Calculated properties

r2SCAN shifted to the HSE06 gap predicts that RbCuHgF6 (Imma) has a refractive index at 589 nm (along a) of 1.72, a refractive index at 589 nm (along b) of 1.78 and a refractive index at 589 nm (along c) of 1.74. r2SCAN+SOC gives Cu$_{2}$SiSe$_{3}$ (Cmc2$_{1}$) (remark: The undoped crystal's own electrons and holes change the coefficient by 10 μV/K or more up to 10¹⁸ per cm³ at 900 K, and the second set's often at heavier doping and lower temperature too. Those values hang on the gap, and on giving electrons and holes the same relaxation time. r2SCAN usually makes a gap too narrow. HSE06 gives these bands a gap of 1.68 eV) a undoped Seebeck coefficient (600 K) of -468 μV/K and a undoped Seebeck coefficient (900 K) of -284 μV/K.